Computed values

Formula; Space group; Method; Result
Na2PdH4; #64; r2SCAN+rVV10; cell volume V (Z = 4) 313.3 Å³
CdUO4; #65; DFT-r2SCAN; "cell volume V (12 atoms) 171.0 Å³; volume per atom 14.25 Å³"
LiLaO2; #129; DFT-PBEsol; cell volume V (8 atoms) 113.7 Å³
Te4S2; #12; r2SCAN+rVV10; "cell volume V 380.6 Å³; number of formula units Z 2"
Ta3VSe10; #6; DFT (LDA); "cell volume V 366.6 Å³; number of formula units Z 1"
CdPd; #221; DFT-PBEsol; cell volume V (2 atoms) 33.17 Å³
RbLi2F3; #71; DFT-PBEsol; cell volume V (Z = 2) 145.8 Å³
SrAs2O6; P-31m; PET-OMat-S (machine-learned potential); cell volume V (9 atoms) 116.9 Å³